First-principles data

MnPtCoSn (F-43m) by TPSS → cell volume (Z = 4) 242.1 Å³, volume per atom 15.13 Å³
TiFeRuIr (F-43m) by r²SCAN → cell volume (Z = 4) 224.0 Å³, volume per atom 14.00 Å³
KEr2CuS4 (Cmcm) by r²SCAN → cell volume (Z = 4) 709.1 Å³
Mn2Ga3 (P-3m1, no. 164) by GGA-PBEsol → cell volume 71.46 Å³, number of atoms in the cell 5, volume per atom 14.29 Å³